Compound & Symmetry & Functional & Remark & Result \\
\hline
hexagonal ordered Ge1.5Si1.5N4 & P-6 & PET-OMat-S+D3(BJ) (machine-learned potential) & - & conventional cell volume (14 atoms) 159.7 Å³ \\
orthorhombic Al11LaSiO17N2 & Cmc21 & r2SCAN & - & conventional cell volume (Z = 4) 1178 Å³; volume per atom 9.200 Å³ \\
monoclinic SnMgAg2S3Se & Cm & r²SCAN0 & - & conventional cell volume 391.8 Å³; number of atoms in the cell 16 \\
cubic GaFe2Ti & Fm-3m & r2SCAN & doubtful & conventional cell volume 211.1 Å³; number of formula units Z 4 \\